First-principles data

When WFe2Ir in P4/mmm, #123 is calculated with r²SCAN, the states at the Fermi level per eV per atom of its element (W 5d) is 0.45, the states at the Fermi level per eV per atom of its element (Fe 3d) is 0.66 and the states at the Fermi level per eV per atom of its element (Ir 5d) is 0.29.

We ran r²SCAN on TiFeCoZn in Pmmm and found that its states at the Fermi level per eV per atom of its element (Ti 3d) is 0.24, its states at the Fermi level per eV per atom of its element (Fe 3d) is 0.44, its states at the Fermi level per eV per atom of its element (Co 3d) is 0.24 and its states at the Fermi level per eV per atom of its element (Zn 3d) is 0.009.

When LaRh2Ga9 in P6/mmm, #191 is calculated with r²SCAN, the states at the Fermi level per eV per atom of its element (La 5d) is 0.92, the states at the Fermi level per eV per atom of its element (La 4f) is 0.26, the states at the Fermi level per eV per atom of its element (Rh 4d) is 0.44, the states at the Fermi level per eV per atom of its element (Ga 4s) is 0.13 and the states at the Fermi level per eV per atom of its element (Ga 4p) is 0.17.

We ran r²SCAN on Sr4Pd3Si in Pmm2, #25 and found that its states at the Fermi level per eV per atom of its element (Sr 4d) is 0.35, its states at the Fermi level per eV per atom of its element (Pd 4d) is 0.15 and its states at the Fermi level per eV per atom of its element (Si 3p) is 0.92.

We ran r²SCAN on CoGaSn2Te in P4/mmm, #123 and found that its states at the Fermi level per eV per atom of its element (Te 5p) is 0.098.

When Y4Ni2In5 in P2/m, #10 is calculated with r²SCAN, the states at the Fermi level per eV per atom of its element (Y 4d) is 0.79, the states at the Fermi level per eV per atom of its element (Ni 3d) is 0.30, the states at the Fermi level per eV per atom of its element (In 5s) is 0.036 and the states at the Fermi level per eV per atom of its element (In 5p) is 0.40.

When LaGeBi in Cmcm, #63 is calculated with r2SCAN+rVV10, the states at the Fermi level per eV per atom of its element (La 5d) is 0.31, the states at the Fermi level per eV per atom of its element (La 4f) is 0.069, the states at the Fermi level per eV per atom of its element (Ge 4s) is 0.009, the states at the Fermi level per eV per atom of its element (Ge 4p) is 0.17, the states at the Fermi level per eV per atom of its element (Bi 6s) is 0.029 and the states at the Fermi level per eV per atom of its element (Bi 6p) is 0.24.

We ran r²SCAN on TiPt7Ge2 in I4/mmm, #139 and found that its states at the Fermi level per eV per atom of its element (Ti 3d) is 0.43, its states at the Fermi level per eV per atom of its element (Pt 5d) is 0.24, its states at the Fermi level per eV per atom of its element (Ge 4s) is 0.039 and its states at the Fermi level per eV per atom of its element (Ge 4p) is 0.23.